Calculated properties

r2SCAN meta-GGA gives CuReSc$_2$ in Fm-3m a volume of the unit cell of 269.4 Å³ and a number of formula units Z of 4.
PET-MAD-S 1.6 (machine-learned potential) predicts that Sn2Si3GeP8 in Pm has a volume of the unit cell of 318.2 Å³ and a number of formula units Z of 1.
PET-OMat-S+D3(BJ) (machine-learned potential) predicts that NSe$_2$ in Im-3 has a volume of the unit cell (36 atoms) of 806.1 Å³ and a volume per atom of 22.39 Å³.
DFT (PBE) gives ordered GaTe$_{0.5}$Se$_{0.5}$ in Fmmm a volume of the unit cell (32 atoms) of 850.4 Å³.
MACE-MPA-0 (machine-learned potential) predicts that Ga$_2$MgTe$_4$ in Ama2 has a volume of the unit cell (28 atoms) of 940.2 Å³.
r2SCAN+rVV10 predicts that AsClHg$_3$S$_4$ in P6$_3$mc has a volume of the unit cell (Z = 2) of 433.8 Å³.
HSE06 hybrid DFT predicts that CuIrSrZn in R3m has a volume of the unit cell (hexagonal axes) of 257.5 Å³ and a number of atoms in the cell of 12.
r2SCAN meta-GGA predicts that AsPrSe in P4/nmm has a volume of the unit cell (Z = 2) of 148.2 Å³.
RPBE gives SiW in P-6m2 a volume of the unit cell of 30.40 Å³, a number of formula units Z of 1 and a volume per atom of 15.20 Å³.
r2SCAN meta-GGA predicts that As$_2$Ba$_3$F$_4$Mg$_2$ in I4/mmm has a volume of the unit cell (Z = 2) of 490.2 Å³.
optB86b-vdW gives BiKS in R-3m a volume of the unit cell (hexagonal axes) of 651.1 Å³ and a number of atoms in the cell of 18.
r2SCAN meta-GGA gives pseudobrookite-type Ga$_2$O$_5$Ti a volume of the unit cell of 354.9 Å³ and a number of atoms in the cell of 32.
PET-OMat-S (machine-learned potential) gives ordered HgS$_{0.75}$Se$_{0.25}$ in Pm a volume of the unit cell of 223.5 Å³ and a number of atoms in the cell of 8.
r2SCAN+rVV10 gives Hg2Cd3Se3S2 in C222 a volume of the unit cell (40 atoms) of 1089 Å³.
DFT (PBE) gives tetragonal AuZr5N3 in No. 123 a volume of the unit cell (Z = 1) of 136.5 Å³.
MACE-MPA-0 (machine-learned potential) gives NaLiLa2Hf4O12 in P1 a volume of the unit cell of 265.5 Å³ and a number of formula units Z of 1.
DFT (PBEsol) predicts that cotunnite-type SnCl2 in Pnma has a volume of the unit cell of 307.0 Å³ and a number of formula units Z of 4.
PET-OMat-S (machine-learned potential) predicts that Au$_3$Pd$_4$Sn$_2$ in P-3m1 has a volume of the unit cell (Z = 1) of 187.5 Å³.
DFT (PBEsol) gives AlCoCuNi in P4mm a volume of the unit cell (4 atoms) of 45.70 Å³.
DFT-LDA predicts that rock-salt TiN in Fm-3m has a volume of the unit cell (8 atoms) of 72.59 Å³ and a volume per atom of 9.074 Å³.
r2SCAN+rVV10 gives alpha-Cs2CdI4 in P21/m a volume of the unit cell (14 atoms) of 663.5 Å³.
r2SCAN+D3(BJ) predicts that Be$_2$Br$_3$Cl in P1 has a volume of the unit cell of 153.2 Å³ and a number of formula units Z of 1.
HSEsol predicts that AlO$_6$ScTe in P4$_2$nm has a volume of the unit cell of 187.7 Å³, a number of atoms in the cell of 18 and a volume per atom of 10.43 Å³.
r2SCAN+D3(BJ) predicts that SrZnAgSn2 in I-4m2 has a volume of the unit cell (10 atoms) of 245.8 Å³.
HSE06 hybrid DFT gives O$_4$ThV in Cmc2$_1$ a volume of the unit cell of 286.3 Å³, a number of atoms in the cell of 24 and a volume per atom of 11.93 Å³.
MACE-MPA-0 (machine-learned potential) gives defect chalcopyrite cadmium indium telluride in I-4 a volume of the unit cell (Z = 2) of 519.9 Å³ and a volume per atom of 37.14 Å³.
HSE06 hybrid DFT predicts that Ge$_2$InMg$_3$Pd$_2$Ru in Amm2 has a volume of the unit cell (18 atoms) of 302.4 Å³.
GFN1-xTB (tight binding) gives Al$_2$As$_4$BIn in R3m a volume of the unit cell (hexagonal axes) of 494.6 Å³ and a number of formula units Z of 3.
DFT (PBE) predicts that Cs$_2$GeI$_6$Pb in P4/mmm has a volume of the unit cell (10 atoms) of 483.1 Å³.
HSE06 hybrid DFT predicts that ordered Ba$_{0.5}$Ca$_{0.5}$As in P-6m2 has a volume of the unit cell of 126.0 Å³, a number of atoms in the cell of 4 and a volume per atom of 31.50 Å³.
PET-OMat-S (machine-learned potential) predicts that Si$_4$VW in Cmmm has a volume of the unit cell (12 atoms) of 160.1 Å³.
DFT (PBE) predicts that K4InTaCl12 in R-3m has a volume of the unit cell (hexagonal axes, 54 atoms) of 1640 Å³.